Simulation summary

Within BEEF-vdW, TaWRu$_6$ (space group P4/mmm, No. 123) is found to have a volume of the conventional unit cell of 117.5 Å³, a number of atoms in the cell of 8 and a volume per atom of 14.69 Å³. Ga$_2$Al$_2$SeS$_5$ (space group Cm, No. 8) was studied in optB86b-vdW, where its volume of the conventional unit cell (20 atoms) equals 388.6 Å³. RbAg(NO$_3$)$_2$ (space group C2, No. 5) was studied in DFT (r2SCAN), where its volume of the conventional unit cell equals 313.6 Å³ and its number of atoms in the cell equals 20. Within SCAN, HfZrNi$_2$Au$_2$Al$_2$ (space group P3m1, No. 156) is found to have a volume of the conventional unit cell of 127.6 Å³, a number of atoms in the cell of 8 and a volume per atom of 15.95 Å³. Within r²SCAN+rVV10, Ba$_2$Sr$_2$BeO$_5$ (space group Pmc2$_1$, No. 26) is found to have a volume of the conventional unit cell of 674.0 Å³ and a number of atoms in the cell of 40. Within r²SCANh, BeGa$_2$Te$_4$ (space group I$\bar{4}$, No. 82) is found to have a volume of the conventional unit cell (14 atoms) of 402.6 Å³. InGa5P3Bi3 (space group P3m1) was studied in MACE-MPA-0 (machine-learned potential), where its volume of the conventional unit cell equals 332.8 Å³, its number of formula units Z equals 1 and its volume per atom equals 27.74 Å³. Within DFT (r2SCAN), BaCoF4 (space group Cmc21) is found to have a volume of the conventional unit cell (Z = 4) of 352.1 Å³. Within PET-OMat-S (machine-learned potential), BeCN$_2$ (space group I$\bar{4}$m2, No. 119) is found to have a volume of the conventional unit cell (8 atoms) of 76.92 Å³ and a volume per atom of 9.616 Å³. Within HSE06+D3, BiSnO$_2$Cl (space group I4mm, No. 107) is found to have a volume of the conventional unit cell of 178.3 Å³ and a number of formula units Z of 2. BaSe3 (space group P-421m) was studied in DFT (r2SCAN), where its volume of the conventional unit cell (Z = 2) equals 231.9 Å³. Within DFT (r2SCAN), AgAu$_2$Bi (space group F$\bar{4}$3m, No. 216) is found to have a volume of the conventional unit cell of 329.1 Å³, a number of atoms in the cell of 16 and a volume per atom of 20.57 Å³.